Formula; Space group; Theory; m*_DOS (electrons) [m₀]; NC (300 K) [cm^-3]; CB1–CB2 separation within the CBM spin channel [eV]; Effective mass of a hole (m*h) [m₀]; DOS effective mass m*_DOS (holes) [m₀]; 300 K effective density of valence-band states NV [cm^-3]
BaAg2RuCl8; P-1; r2SCAN+rVV10; 4.2; 2.1e+20; 0.12; 7.0; 8.8; 6.5e+20